First-principles data

cubic IrAs₃(100) on top of tetragonal Sr₃Ti₂O₇(001) / r²SCAN+rVV10 / work of separation: 0.795 J m⁻² / smallest cross-interface atomic separation: 1.85 Å / interfacial dipole: 3.60 eV
MgHgZn2S4 (space group I-42m), Al on Mg's site, in the growth that favours it most / r²SCAN with HSE06 band edges / charge-state +1 formation energy (E_F at the VB maximum): -1.49 eV / charge-state 0 formation energy (E_F at the VB maximum): 1.16 eV / charge-state -1 formation energy (E_F at the VB maximum): 4.32 eV
LaTiIr₂Ga intermetallic (space group I-4m2) / r²SCAN+SOC / ΔH_f: -0.86 eV atom⁻¹
SnGe2As3 (space group C2/m), at 600 K / r²SCAN+rVV10 / κ_L: 5.0 W/(m·K) / isotopically pure κ_ph: 5.1 W/(m·K) / lattice thermal conductivity of a polycrystal with 100 nm grains: 3.1 W/(m·K) / lattice thermal diffusivity α_L: 3.1 mm²/s / constant-volume volumetric heat capacity ρc_v: 1.62 MJ/(m³ K) / heat-capacity-weighted anharmonic phonon linewidth as a percentage of frequency: 1.2
AgGaSSe (space group Cc) / DFT (r2SCAN) (remark: signs depend on the cell's orientation) / piezoelectric modulus e11: -0.07 C m⁻² / piezoelectric modulus e12: 0.01 C m⁻² / piezoelectric modulus e13: -0.01 C m⁻² / piezoelectric modulus e15: -0.27 C m⁻² / piezoelectric modulus e24: 0.32 C m⁻² / piezoelectric modulus e26: 0.07 C m⁻²
thallium copper sulfide (TlCu₃S₃) (space group Pm-3n) / DFT (r2SCAN) / ΔH_f: -0.33 eV atom⁻¹
ε-bismuth(III) oxide, n-type conduction / r²SCAN with spin–orbit coupling / maximum power factor divided by relaxation time at 300 K with a Seebeck coefficient magnitude of at least 100 μV/K: 4.0 ×10¹⁰ W/(m K² s)
copper chromium sulfide (Cu₂CrS₄) (space group I-42m) / r²SCAN+rVV10 / ΔH_f: -0.43 eV atom⁻¹
SrCo₃Al₂ intermetallic (space group P6/mmm) / hybrid DFT (HSE06) / net spin moment: 0.83 μB per atom
ytterbium ruthenium oxide (YbRu₂O₆) (space group P-31m) / DFT (r2SCAN) / Bader partial charge averaged over Yb sites: 2.18 e / Bader partial charge averaged over Ru sites: 2.02 e / Bader partial charge averaged over O sites: -1.04 e
CaO₁₂P₃TiV (space group R3c) / Boltzmann equation in the hybrid HSE06 (remark: without scattering by spins) / ratio of maximum to minimum directional lattice thermal conductivity at 300 K from the Boltzmann transport equation with HSE06: 1.07 / lowest principal lattice thermal conductivity (LTC) at 300 K from an HSE06 phonon BTE calculation: 2.56 W/(m·K) / orientation-averaged phonon thermal conductivity at 300 K calculated with the HSE06 hybrid functional: 2.64 W/(m·K)
La₃Pd₆Sn₅ intermetallic (space group Pmmn) / DFT (r2SCAN) / La 5d partial density of states at the Fermi level per eV per La atom: 0.61 / La 4f partial density of states at the Fermi level per eV per La atom: 0.078 / Pd 4d partial density of states at the Fermi level per eV per Pd atom: 0.24 / Sn 5s partial density of states at the Fermi level per eV per Sn atom: 0.038 / Sn 5p partial density of states at the Fermi level per eV per Sn atom: 0.51